Computed values

crystal, space group, method, result
TlPbGaF6, "P312, #149", r2SCAN, effective mass of electrons in the (001) plane 6.0 m0; me* along c 0.88 m0
SrCuRhSb2, "P4/nmm, #129", r2SCAN, a 4.584 Å; length of lattice vector c 10.68 Å; ρ_calc 7.368 g/cm³; mean distance to the closest neighbouring atom 2.804 Å; min. internuclear distance 2.620 Å